Calculated properties

At the r2SCAN level, a (210)-oriented Mg2Ir5SiB2 surface in P4/mbm, No. 127 (top layer MgIrSi (out of Mg2Ir3Si), then Mg and, on the other side, top layer MgIr2 (out of Mg2Ir3Si), then Mg) shows an average surface formation energy of 2.36 J/m^2 and an average of the principal surface stresses (mean of both faces, tension positive) of 2.2 N/m.
According to r2SCAN, a (101)-oriented Cr5B3 surface in I4/mcm, No. 140 (top layer B, then Cr, B and Cr and, on the other side, top layer Cr, then B and Cr) has an average surface formation energy of 3.80 J/m^2 and an average of the principal surface stresses (mean of both faces, tension positive) of 2.7 N/m.
According to r2SCAN, a (001)-oriented Pd3Te4 surface in C2/m, No. 12 (top layer Pd, then Te and, on the other side, top layer Te, then Pd) has an average surface formation energy of 0.55 J/m^2 and an average of the principal surface stresses (mean of both faces, tension positive) of 1.1 N/m.
According to r2SCAN, a (100)-oriented HfFe4Al8 surface in I4/mmm, No. 139 (top layer HfAl4, then Al and, on the other side, top layer Al, then Al and 4 Fe) has an average surface formation energy of 1.76 J/m^2 and an average of the principal surface stresses (mean of both faces, tension positive) of 1.7 N/m.